formula	symmetry	theory	result
MgSnGe2O7	C2	vdW-DF-C09	unit cell volume 275.3 Å³; number of formula units Z 2
cubic CsGeI3	-	DFT-PBE	unit-cell volume 217.9 Å³; number of atoms in the cell 5; volume per atom 43.58 Å³